Simulation summary

Fe2CoPd3 (Cmmm); DFT (r2SCAN); volume: 13.5 Å³/atom
Ti3Nb2Ga2 (R-3m); DFT (r2SCAN); absorption of a small sphere in water (400 to 700 nm): 12 μm²/μm³; absorption of a small sphere in water (700 to 1350 nm): 4.1 μm²/μm³
Zr4SnC2Se (P-6m2), -1.5% biaxial strain in the (0001) plane; HSE03; theoretical band gap: 0.00 eV
ordered Ba0.5Ca0.5AgAu (P-3m1); DFT (r2SCAN); interband ε2 (3 eV): 4.2; interband ε2 (5 eV): 5.0